| Formula | Space group | Functional | Remark | Result |
|---|---|---|---|---|
| Ir3Si | I4/mcm | r2SCAN | - | unit cell volume (16 atoms) 219.4 Å³ |
| Cd2Zn3Hg3S2Te6 | C2 | r2SCAN | - | cell volume (32 atoms) 963.2 Å³ |
| CCaLa2 | P-3m1 | r2SCAN | - | unit cell volume 127.2 Å³; number of atoms in the cell 4 |
| Mg2ZnZr2 | I4/mmm | r2SCAN | - | conventional cell volume (10 atoms) 206.3 Å³ |
| HfS8Zr3 | R-3m | rev-vdW-DF2 | - | cell volume (hexagonal axes) 824.4 Å³; number of formula units Z 3 |
| O6Pb2SbTa | P4/mmm | PBE | - | cell volume 147.2 Å³; number of atoms in the cell 10; volume per atom 14.72 Å³ |
| (NH4)2Nd2(CO3)(C2O4)3·2H2O | P-1 | r²SCAN+rVV10 | - | volume of the unit cell 784.8 Å³; number of formula units Z 2 |
| As3GaIn3P | Cm | PBEsol | - | unit-cell volume 416.7 Å³; number of formula units Z 2; volume per atom 26.04 Å³ |
| Cr3V | Cmcm | r²SCAN+rVV10 | - | unit cell volume (16 atoms) 186.1 Å³ |
| Re3TaTi2 | P3m1 | r²SCAN+D3(BJ)+SOC | - | unit cell volume 91.35 Å³; number of atoms in the cell 6; volume per atom 15.23 Å³ |
| FeMg4Mn2NiO8 | I4/mmm | r²SCAN+U | - | unit-cell volume 315.8 Å³; number of atoms in the cell 32 |
| AsKZn | P63/mmc | SevenNet-l3i5 (machine-learned potential) | - | unit cell volume (Z = 2) 165.2 Å³; volume per atom 27.53 Å³ |
| AlGaIn2N2P2 | Amm2 | PBEsol | - | volume of the conventional unit cell 277.7 Å³; number of formula units Z 2 |
| Ag2AlBS4 | I-4 | r2SCAN | - | cell volume (16 atoms) 298.2 Å³; volume per atom 18.64 Å³ |
| SrCeO3 | P3m1 | MACE-MPA-0+D3(BJ) (machine-learned potential) | - | cell volume (Z = 1) 76.58 Å³ |
| LaLuO3 | P3m1 | r2SCAN | - | conventional cell volume 73.02 Å³; number of atoms in the cell 5; volume per atom 14.60 Å³ |
| TaTiAl8 | P2/m | EAM (force field) | doubtful: it relaxed to a cell whose proportions differ from the given one's by over 8% | cell volume (Z = 1) 169.2 Å³ |
| N2SnY2 | I4/mmm | MACE-MPA-0 (machine-learned potential) | doubtful: it relaxed to a cell whose proportions differ from the given one's by over 8% | cell volume 184.5 Å³; number of formula units Z 2 |
| Cu3Y2 | Cmcm | r2SCAN | - | volume of the unit cell 392.4 Å³; number of atoms in the cell 20 |
| Bi2GeTe4 | R-3m | r²SCAN+rVV10 | - | unit-cell volume (hexagonal axes, 21 atoms) 682.3 Å³; volume per atom 32.49 Å³ |
| ZrZnGa2 | P4/mmm | r2SCAN | - | conventional cell volume 66.04 Å³; number of atoms in the cell 4 |
| ordered InSbSe0.5Te2.5 | Cm | LDA | - | cell volume (20 atoms) 597.5 Å³ |
| As2Ga5P2Sb | I-4m2 | PBE | - | conventional cell volume 477.6 Å³; number of formula units Z 2 |
| Nb4Ti | Fmmm | LDA | - | cell volume 336.6 Å³; number of atoms in the cell 20 |